At the r2SCAN level, Gd2GeO5 (space group P21/c) shows a G of 48 GPa and a modulus of elasticity in tension of 126 GPa.
According to r2SCAN, TiCoCuZn (space group #216) has an unscreened Drude plasma energy of 3.69 eV, a lowest bulk plasmon energy of 14.85 eV, a solar absorptivity of the opaque material of 46 %, a visible transmittance T_vis at a film thickness of 10 nm of 24 % and an average interband dielectric loss factor ε″ over the 800–2500 nm band of 34.
At the r2SCAN+rVV10 level, glassy HfYZrOxNy (Hf:Y:Zr = 67:19:14, O:N = 53:47) (remark: a learned potential made the glass) shows a Cahill-Pohl minimum thermal conductivity at 300 K of 0.91 W m⁻¹ K⁻¹, a Cahill–Pohl κ_min(T → ∞) of 1.0 W m⁻¹ K⁻¹, a vL of 5.06 km/s and a shear-wave velocity VS of 2.62 km/s.
At the r2SCAN level, Sr3O2(PO4) (space group Cmc21) shows a nearest-neighbour P–O distance of 1.55 Å and a nearest-neighbour Sr–O distance of 2.36 Å.
At the r2SCAN level, Sc2HfNbN4 (space group P2/m) shows a visible transmittance T_vis at a film thickness of 10 nm of 64 %, a spectral width of the hyperbolic regime of 0.10 eV and an average interband dielectric loss factor ε″ over the 800–2500 nm band of 15.
According to r2SCAN, Pb3(IO3)2Cl4 (space group #15) has a square root of the per-axis mean-square displacement (MSD) of Pb at 0 K of 0.042 Å, a square root of the per-axis mean-square displacement (MSD) of I at 0 K of 0.038 Å, a square root of the per-axis mean-square displacement (MSD) of Cl at 0 K of 0.064 Å and a square root of the per-axis mean-square displacement (MSD) of O at 0 K of 0.069 Å.
At the r2SCAN level, SrAsO3 (space group #1) shows a Kurtz–Perry effective second-harmonic generation coefficient dKP of 1.86 pm/V, a largest second-harmonic generation d coefficient for all-parallel polarisations of 3.69 pm/V and a Miller's ratio of 0.236 pm/V.
According to r2SCAN+SOC, BaCa(CO3)2 (space group P321) has a spin splitting ΔEVB of 0.00 meV and a spin-orbit-induced spin splitting in the conduction band of 0.00 meV.